First-principles data

Q: What does r2SCAN+U+rVV10 give for CdCl2-type CoCl2 (T = 600 K)?
A: The phonon frequency at which cumulative κ_lat reaches 50% of the total is 63 cm⁻¹ and the phonon frequency at which cumulative κ_lat reaches 90% of the total is 139 cm⁻¹.

Task: estimate the r2SCAN+U result for O3 Ti1 V1 [R3c].
Answer: maximal altermagnetic spin-splitting energy 0.15 eV, mean altermagnetic spin-splitting energy ⟨ΔE⟩ 0.023 eV and energy by which the lowest altermagnetic ordering is favored over its best non-AM competitor 16.4 meV per magnetic atom

Task: estimate the r2SCAN+rVV10 shifted to the HSE06 gap result for Ag2 Rb1 S4 V1 [Ama2].
Answer: calculated optical absorption onset relative to Eg 0.21 eV, threshold energy for direct absorption of 10 per micrometer 2.24 eV, α_direct at λ = 589 nm 1.0 per μm and theoretical maximum power conversion efficiency of a 0.5 μm thick solar cell from direct absorption 18.8 %

Q: What does r2SCAN give for the Zr–vacancy pair moving on the B sublattice in B1 N1 [F-43m] (zinc-blende, 2- charge state)?
A: The migration energy (Em) for three-dimensional transport is 5.18 eV.

Q: What does r2SCAN give for Ba1 Br2 F2 Sr1 [P4mm] (remark: doubtful: two programs disagree under PBEsol)?
A: The mean phonon thermal conductivity κph at a temperature of 300 K is 1.813 W/m-K, the phonon thermal conductivity perpendicular to the c-axis at 300 K is 2.146 W/m-K, the phonon thermal conductivity along the c-axis at 300 K is 1.146 W/m-K and the mean κ_lat of the monoisotopic crystal at T = 300 K is 1.821 W/m-K.

Q: What does r2SCAN give for Cd7 Se3 Te4 [R3m] ([1-100]–[0001] shear strain: +2.4%)?
A: The mean nearest-neighbour (NN) spacing is 2.728 Å, the minimum first-shell coordination distance d_min of Te is 2.799 Å and the longest Te–neighbour distance in the first coordination sphere is 2.839 Å.

Q: What does r2SCAN+SOC give for holes in BaLaCuTeS2 [Cmcm] (remark: The undoped crystal's own electrons and holes change the coefficient by 10 μV/K or more up to 10¹⁸ per cm³ at 900 K, and the second set's often at heavier doping and lower temperature too. Those values hang on the gap, and on giving electrons and holes the same relaxation time. r2SCAN usually makes a gap too narrow. HSE06 gives these bands a gap of 1.60 eV)?
A: The thermopower at 300 K for a doping level of 1e+18 cm⁻³ is 542 uV/K, the thermopower at 300 K for a doping level of 1e+19 cm⁻³ is 346 uV/K, the thermopower at 300 K for a doping level of 1e+20 cm⁻³ is 159 uV/K and the thermopower at 300 K for a doping level of 1e+21 cm⁻³ is 28 uV/K.

Task: estimate the PBEsol result for Ba1 La1 O6 Sr1 Ta1 [Cm].
Answer: Γ-point frequency of the computational cell's topmost phonon branch 766.8 cm⁻¹

Task: estimate the r2SCAN result for Al1 Ca1 Pt2 Zn1 [I-4m2].
Answer: interband ε2 at 0.5 eV 58, interband ε2 at 0.75 eV 33, interband ε2 at 1 eV 27, interband ε2 at 1.25 eV 28, interband ε2 at 1.5 eV 17 and interband ε2 at 2 eV 15

Q: What does r2SCAN give for AlIrO3 [Pc]?
A: The enthalpy of formation is -1.99 eV per atom.

Q: What does r2SCAN+rVV10 shifted to the HSE06 gap give for In2HfI4Br2 [C2/m]?
A: The long-wavelength refractive index is 2.37, the optical dielectric constant is 5.63, the 589 nm refractive index is 2.57, the birefringence Δn at long wavelengths is 0.090, the birefringence value (Δn) at λ = 589 nm is 0.150 and the constringence is 8.1.

Task: estimate the r2SCAN result for the TiP-type HfAs (10-10) surface.
Answer: E_surf 1.20 J/m²

Task: estimate the r2SCAN result for Co4 Nb5 P4 [I4/m].
Answer: PDOS(EF) of niobium 4d orbitals per eV per atom of Nb 0.60, PDOS(EF) of cobalt 3d orbitals per eV per atom of Co 0.66 and PDOS(EF) of phosphorus 3p orbitals per eV per atom of P 0.069

Q: What does r2SCAN give for Cu3 Pt1 Y4 [Pmm2]?
A: The first-neighbor distance r(Cu–Cu) is 2.65 Å, the nearest-neighbour Pt–Cu distance is 2.75 Å, the nearest-neighbour Y–Cu distance is 2.86 Å and the nearest-neighbour Y–Pt distance is 2.91 Å.

Q: What does r2SCAN give for C2 Sc4 Si1 Sn1 [P-6m2]?
A: The CIE 1976 lightness is 79, the CIE a* is -2, the b* value is 9 and the C* (CIELAB color) is 9.

Task: estimate the r2SCAN+U result for F8 Mn3 Zn1 [C222] (T = 300 K).
Answer: third-order anharmonic force in classically sampled thermal configurations as a percent of the harmonic force 24, percentage contribution of four-phonon processes to the scattering of heat-carrying phonons 14 and percentage of lattice thermal conductivity from wave-like tunnelling 15